Computed values

Within r²SCAN, V6Mo5As [No. 71] is found to have a number of electrons in occupied 4p states per As atom of 3.7 and an As 4p-band center vs. EF (occupied states) of -5.04 eV.
Within r²SCAN + spin-orbit coupling, free holes in SrTi(PO4)2 [No. 15] is found to have a S (900 K, doping 1e+18 cm⁻³) of 842 uV/K, a S (900 K, doping 1e+19 cm⁻³) of 643 uV/K, a S (900 K, doping 1e+20 cm⁻³) of 445 uV/K and a S (900 K, doping 1e+21 cm⁻³) of 245 uV/K.
Y2Ni2In [No. 71] was studied in r²SCAN, where its density equals 6.823 g/cm³, its avg. NN distance rNN equals 2.650 angstrom, its length of lattice vector a equals 4.321 angstrom, its b equals 5.640 angstrom, its lattice parameter c equals 8.188 angstrom and its mean distance between the indium site and the 4 closest atoms equals 2.715 angstrom.
NaLa2(CO3)3F [P-6m2] was studied in r²SCAN (remark: signs depend on the cell's orientation), where its piezoelectric polarisation per unit strain, e22 equals -0.56 C/m².